First-principles data

Q: What does PBEsol give for Cs4TiVF10 (space group C2/m)?
A: The mean Cs-site bond distance (CN = 6) is 2.912 Å.